Computed values

PdNbZr2 [P4/mmm]; LDA+SOC (remark: doubtful: it includes the strain energy of another functional's geometry); enthalpy of formation -0.34 eV atom⁻¹
MoLuO3 [Pnma]; r²SCAN; enthalpy of formation -2.76 eV atom⁻¹
Pb6S5 [C2/m]; r²SCAN; enthalpy of formation -0.53 eV atom⁻¹
InGa3N4 [P-43m]; PET-OMAD-S (machine-learned potential); enthalpy of formation -0.42 eV atom⁻¹
Ga2MgGeO6 [P-1]; r²SCAN; enthalpy of formation -2.21 eV atom⁻¹
chalcopyrite magnesium germanium arsenide; r2SCAN+rVV10; enthalpy of formation -0.34 eV atom⁻¹
PdNi2Co2Si10 [Imm2]; vdW-DF-cx (remark: doubtful: it includes the strain energy of another functional's geometry); enthalpy of formation -0.38 eV atom⁻¹
ThCuRbTe3 [Cmcm]; r2SCAN+rVV10; enthalpy of formation -1.16 eV atom⁻¹
Sr2RbO6At [R-3]; HSE; enthalpy of formation -1.66 eV atom⁻¹
ordered ZrS1.5Te0.5 [P3m1]; HSE06+D3(BJ); enthalpy of formation -1.65 eV atom⁻¹
KGaCr2O8 [C2/m]; r²SCAN; enthalpy of formation -1.97 eV atom⁻¹
C8H9ClO2 [Pnma]; r2SCAN+rVV10; enthalpy of formation -0.23 eV atom⁻¹